vdW-DF2 run on TiSb₂ [I4/mcm], +1.5% biaxial strain in the (001) plane, other dimensions held finished: E_strained − E_unstrained = 5.974 meV/atom, ⟨σ_∥⟩ (tension positive) = 2.113 GPa
r²SCAN+U run on BeMnSiO₄ [I2₁2₁2₁] finished: ρ = 3.81 g cm⁻³
r²SCAN+U run on NiF₄ [I4/mmm] finished: largest local moment = 0.90 Bohr magnetons, net magnetization = 0.26 T, unsigned degree of spin polarisation at E_F = 80 %, energy advantage of parallel spin alignment over the best alternative arrangement = 74 meV per magnetic atom
r²SCAN+rVV10 run on SrMgSnF₆ [Pmn2₁] finished: shear modulus μ = 21 GPa, Young's modulus = 53 GPa
HSE06 run on defect chalcopyrite ZnGa₂S₄ finished: mean atomic volume = 21 A^3/atom
r²SCAN, averaged at 300 K run on MgGeO₃ ilmenite finished: average effective mass of holes = 3.39 m₀
PET-OMAD-S (machine-learned potential) run on diamond (C), +1.6% uniaxial strain along [001] finished: E_strained − E_unstrained = 4.233 meV/atom, σ (uniaxial, tension positive) = 14.93 GPa
MACE-MPA-0+D3(BJ) (machine-learned potential) run on CaAsTe₃ [R3̄], nanosheet, 2 layers finished: cleaving energy = 0.4 J m-2
MACE-MPA-0+D3(BJ) (machine-learned potential) run on rock-salt CaS [Fm-3m], +2% uniaxial strain along [001] finished: E_strained − E_unstrained = 3.470 meV/atom, σ (uniaxial, tension positive) = 2.378 GPa
HSE06 run on Li3VS4 [Pmn21] finished: calculated E_gap = 2.6 eV
LDA run on AgMgPdSn [F4̄3m] finished: density of states within about 0.2 eV of the Fermi energy = 0.252 states/eV per atom, Fermi velocity averaged over the Fermi surface = 10.98 10⁵ m/s, modulus of rigidity (Hill average) = 27.07 GPa, Young's modulus E in the Hill approximation = 75.20 GPa, single-crystal elastic constant C11 = 123.3 GPa, single-crystal elastic constant C12 = 107.9 GPa
derived from HSE06 and from r²SCAN's bands fitted to HSE06's (with spin-orbit coupling) run on corundum-type Mg₄Ta₂O₉, temperature: 300, bands: hse06, carriers: holes, doping: 19 finished: calculated band gap including spin-orbit coupling = 5.91 eV
r²SCAN run on Tl₂PbSb [P4/nmm] finished: mean atomic volume = 31 A^3/atom
r²SCAN, by a search for non-collinear orders run on Li₃Mn₄O₇ [R3] finished: net moment μ_net with unconstrained spin directions = 0.00 μB per formula unit
r²SCAN run on Be₃Al₂Si₅C₈ [P3m1] finished: formation energy = -0.2 eV per atom
PBE run on KLiSe [P4/nmm] finished: bulk modulus B_0 = 24 GPa
EAM (force field) run on D022 TaAl3 [I4/mmm], -1.2% biaxial strain in the (110) plane finished: E_strained − E_unstrained = 3.213 meV/atom, ⟨σ_∥⟩ (tension positive) = -2.585 GPa
r²SCAN, of the electrons alone, at long wavelengths run on PbCuScS₃ [P2₁/m] finished: index of refraction = 3.060, linear birefringence = 0.271
LDA run on CsCl-type CaHg finished: formation energy = -0.7 eV per atom; vs measured: formation enthalpy -114 kJ/mol (298 K, Knudsen effusion mass spectrometry)
the Bethe-Salpeter equation (on r²SCAN's bands) run on Hf₃GeO₈ [I4̄2m], gap: G0W0 finished: BSE binding energy of the lowest singlet exciton = 0.768 eV, first bright exciton energy above S_1 = 199 meV, energy spacing from the lowest singlet exciton (S_1) to the first nondark one = 0.000 meV, total oscillator strength f_tot of the first bright exciton = 1.29 per nm³, f_osc (first bright exciton, optimal polarization) = 3.9 per nm³, singlet–triplet energy gap ΔE_ST = 44.9 meV
r²SCAN run on PdAl2 [Fm-3m] finished: magnetic moment per atom = 0.0 μB/atom
isotropic Eliashberg theory in r²SCAN run on InTaS₂ [P6̄m2] finished: isotropic Eliashberg T_c = 1.2 K
PBE run on BaLaCu₂O₄ [I4̄2m] finished: formation energy = -1.9 eV per atom
r²SCAN run on KCoMn₂O₆ [P6₃/mcm] finished: largest local moment = 2.52 Bohr magnetons, net magnetization = 0.00 T, energy advantage of parallel spin alignment over the best alternative arrangement = -14 meV per magnetic atom